Calculated properties

Task: estimate the r2SCAN+rVV10 result for yttrium mercury selenide (Y5HgSe4) (space group No. 87).
Answer: states at the Fermi level per eV per atom of its element (Y 4d) 0.46, states at the Fermi level per eV per atom of its element (Hg 5d) 0.022 and states at the Fermi level per eV per atom of its element (Se 4p) 0.067

Task: estimate the r²SCAN result for calcium titanium rhodium arsenide (Ca2TiRh4As3) (space group No. 115).
Answer: states at the Fermi level per eV per atom of its element (Ca 3d) 0.26, states at the Fermi level per eV per atom of its element (Ti 3d) 1.13, states at the Fermi level per eV per atom of its element (Rh 4d) 0.38, states at the Fermi level per eV per atom of its element (As 4s) 0.027 and states at the Fermi level per eV per atom of its element (As 4p) 0.32

Task: estimate the r²SCAN result for magnesium antimonide (Mg3Sb) (space group No. 221).
Answer: states at the Fermi level per eV per atom of its element (Sb 5s) 0.067 and states at the Fermi level per eV per atom of its element (Sb 5p) 0.16

Task: estimate the r²SCAN result for copper zinc germanide (Cu5Zn2Ge) (space group No. 139).
Answer: states at the Fermi level per eV per atom of its element (Cu 3d) 0.083, states at the Fermi level per eV per atom of its element (Zn 3d) 0.006, states at the Fermi level per eV per atom of its element (Ge 4s) 0.060 and states at the Fermi level per eV per atom of its element (Ge 4p) 0.48

Q: What does r²SCAN give for intermetallic Y3Ni4Ga4 (space group No. 217)?
A: The states at the Fermi level per eV per atom of its element (Y 4d) is 0.62, the states at the Fermi level per eV per atom of its element (Ni 3d) is 0.51, the states at the Fermi level per eV per atom of its element (Ga 4s) is 0.021 and the states at the Fermi level per eV per atom of its element (Ga 4p) is 0.37.

Task: estimate the r²SCAN result for intermetallic Y5Ni2Au2 (space group No. 64).
Answer: states at the Fermi level per eV per atom of its element (Y 4d) 0.79, states at the Fermi level per eV per atom of its element (Ni 3d) 0.28 and states at the Fermi level per eV per atom of its element (Au 5d) 0.051

Q: What does r²SCAN give for AgAu8Ga2 (space group C2/m)?
A: The states at the Fermi level per eV per atom of its element (Ag 4d) is 0.038, the states at the Fermi level per eV per atom of its element (Au 5d) is 0.072, the states at the Fermi level per eV per atom of its element (Ga 4s) is 0.098 and the states at the Fermi level per eV per atom of its element (Ga 4p) is 0.34.

Task: estimate the r²SCAN result for nickel sulfide (Ni3S2) (space group No. 63).
Answer: states at the Fermi level per eV per atom of its element (Ni 3d) 0.59 and states at the Fermi level per eV per atom of its element (S 3p) 0.27

Task: estimate the r²SCAN result for intermetallic YAg2Zn10 (space group No. 69).
Answer: states at the Fermi level per eV per atom of its element (Y 4d) 1.33, states at the Fermi level per eV per atom of its element (Ag 4d) 0.060 and states at the Fermi level per eV per atom of its element (Zn 3d) 0.008

Task: estimate the r²SCAN result for Ca5Au10Cd2 (space group Cmce).
Answer: states at the Fermi level per eV per atom of its element (Ca 3d) 0.22, states at the Fermi level per eV per atom of its element (Au 5d) 0.029 and states at the Fermi level per eV per atom of its element (Cd 4d) 0.003

Task: estimate the r²SCAN result for intermetallic TbPtGa (space group No. 62).
Answer: states at the Fermi level per eV per atom of its element (Tb 5d) 0.55, states at the Fermi level per eV per atom of its element (Pt 5d) 0.21, states at the Fermi level per eV per atom of its element (Ga 4s) 0.043 and states at the Fermi level per eV per atom of its element (Ga 4p) 0.56

Task: estimate the r2SCAN+rVV10 result for cesium chromium telluride (CsCr5Te8) (space group No. 12).
Answer: states at the Fermi level per eV per atom of its element (Cr 3d) 0.21, states at the Fermi level per eV per atom of its element (Te 5s) 0.011 and states at the Fermi level per eV per atom of its element (Te 5p) 0.21

Task: estimate the r²SCAN result for Hf9W4Fe (space group P63/mmc).
Answer: states at the Fermi level per eV per atom of its element (Hf 5d) 0.74, states at the Fermi level per eV per atom of its element (W 5d) 0.75 and states at the Fermi level per eV per atom of its element (Fe 3d) 0.99

Task: estimate the r²SCAN result for intermetallic Ti5ZnAl2 (space group No. 139).
Answer: states at the Fermi level per eV per atom of its element (Ti 3d) 1.29, states at the Fermi level per eV per atom of its element (Zn 3d) 0.024 and states at the Fermi level per eV per atom of its element (Al 3p) 0.22

Task: estimate the r²SCAN result for intermetallic Cu4Au3Ga (space group No. 71).
Answer: states at the Fermi level per eV per atom of its element (Cu 3d) 0.088, states at the Fermi level per eV per atom of its element (Au 5d) 0.070, states at the Fermi level per eV per atom of its element (Ga 4s) 0.11 and states at the Fermi level per eV per atom of its element (Ga 4p) 0.36

Q: What does r²SCAN give for Ti3V2Al3 (space group Immm)?
A: The states at the Fermi level per eV per atom of its element (Ti 3d) is 0.81, the states at the Fermi level per eV per atom of its element (V 3d) is 0.89 and the states at the Fermi level per eV per atom of its element (Al 3p) is 0.13.

Q: What does r²SCAN give for intermetallic SrMgAuSn2 (space group No. 119)?
A: The states at the Fermi level per eV per atom of its element (Sr 4d) is 0.19, the states at the Fermi level per eV per atom of its element (Au 5d) is 0.073, the states at the Fermi level per eV per atom of its element (Sn 5s) is 0.028 and the states at the Fermi level per eV per atom of its element (Sn 5p) is 0.32.

Task: estimate the r²SCAN result for Sc8As4PS3 (space group No. 166).
Answer: states at the Fermi level per eV per atom of its element (Sc 3d) 0.55, states at the Fermi level per eV per atom of its element (As 4s) 0.003, states at the Fermi level per eV per atom of its element (As 4p) 0.080, states at the Fermi level per eV per atom of its element (P 3p) 0.066 and states at the Fermi level per eV per atom of its element (S 3p) 0.058

Q: What does r²SCAN give for L21 TbAg2In?
A: The states at the Fermi level per eV per atom of its element (Tb 5d) is 0.71, the states at the Fermi level per eV per atom of its element (Ag 4d) is 0.045, the states at the Fermi level per eV per atom of its element (In 5s) is 0.018 and the states at the Fermi level per eV per atom of its element (In 5p) is 0.33.

Q: What does r²SCAN give for Ni8P2S (space group C2/m)?
A: The states at the Fermi level per eV per atom of its element (Ni 3d) is 0.56, the states at the Fermi level per eV per atom of its element (P 3p) is 0.25 and the states at the Fermi level per eV per atom of its element (S 3p) is 0.49.

Task: estimate the r²SCAN result for Y4CNS2 (space group No. 10).
Answer: states at the Fermi level per eV per atom of its element (Y 4d) 0.35, states at the Fermi level per eV per atom of its element (C 2p) 0.070, states at the Fermi level per eV per atom of its element (N 2p) 0.041 and states at the Fermi level per eV per atom of its element (S 3p) 0.047

Q: What does r²SCAN give for TmAsS (space group No. 62)?
A: The states at the Fermi level per eV per atom of its element (Tm 5d) is 0.003, the states at the Fermi level per eV per atom of its element (As 4s) is 0.003, the states at the Fermi level per eV per atom of its element (As 4p) is 0.020 and the states at the Fermi level per eV per atom of its element (S 3p) is 0.001.

Q: What does r²SCAN give for Mo3FeB3 (space group Cmcm)?
A: The states at the Fermi level per eV per atom of its element (Mo 4d) is 0.59, the states at the Fermi level per eV per atom of its element (Fe 3d) is 0.80 and the states at the Fermi level per eV per atom of its element (B 2p) is 0.077.

Q: What does r²SCAN give for scandium chromium carbide (Sc5Cr2C7) (space group No. 65)?
A: The states at the Fermi level per eV per atom of its element (Sc 3d) is 0.24, the states at the Fermi level per eV per atom of its element (Cr 3d) is 0.48 and the states at the Fermi level per eV per atom of its element (C 2p) is 0.068.

Q: What does r²SCAN give for intermetallic Ta2Fe3Pt (space group No. 194)?
A: The states at the Fermi level per eV per atom of its element (Ta 5d) is 1.26, the states at the Fermi level per eV per atom of its element (Fe 3d) is 0.75 and the states at the Fermi level per eV per atom of its element (Pt 5d) is 0.46.

Task: estimate the r²SCAN result for Hf6PdSe2 (space group P-62m).
Answer: states at the Fermi level per eV per atom of its element (Hf 5d) 0.56, states at the Fermi level per eV per atom of its element (Pd 4d) 0.23 and states at the Fermi level per eV per atom of its element (Se 4p) 0.054

Task: estimate the r²SCAN result for magnesium iridium boride (MgIr3B) (space group No. 189).
Answer: states at the Fermi level per eV per atom of its element (Ir 5d) 0.78 and states at the Fermi level per eV per atom of its element (B 2p) 0.12

Task: estimate the r²SCAN result for intermetallic Sc4Pd2Pt3 (space group No. 12).
Answer: states at the Fermi level per eV per atom of its element (Sc 3d) 0.64, states at the Fermi level per eV per atom of its element (Pd 4d) 0.18 and states at the Fermi level per eV per atom of its element (Pt 5d) 0.15

Task: estimate the r2SCAN+rVV10 result for strontium thallium nitride (Sr2TlN) (space group No. 63).
Answer: states at the Fermi level per eV per atom of its element (Sr 4d) 0.20, states at the Fermi level per eV per atom of its element (Tl 6s) 0.025, states at the Fermi level per eV per atom of its element (Tl 6p) 0.87 and states at the Fermi level per eV per atom of its element (N 2p) 0.22

Task: estimate the r²SCAN result for CrV2Te4 (space group Cm).
Answer: states at the Fermi level per eV per atom of its element (Cr 3d) 0.18, states at the Fermi level per eV per atom of its element (V 3d) 0.73, states at the Fermi level per eV per atom of its element (Te 5s) 0.007 and states at the Fermi level per eV per atom of its element (Te 5p) 0.17

Task: estimate the r²SCAN result for intermetallic Zr6IrGa2 (space group No. 189).
Answer: states at the Fermi level per eV per atom of its element (Zr 4d) 1.27, states at the Fermi level per eV per atom of its element (Ir 5d) 0.40, states at the Fermi level per eV per atom of its element (Ga 4s) 0.021 and states at the Fermi level per eV per atom of its element (Ga 4p) 0.33

Task: estimate the r²SCAN result for intermetallic Nb4Fe5Zn (space group No. 123).
Answer: states at the Fermi level per eV per atom of its element (Nb 4d) 0.51, states at the Fermi level per eV per atom of its element (Fe 3d) 0.49 and states at the Fermi level per eV per atom of its element (Zn 3d) 0.011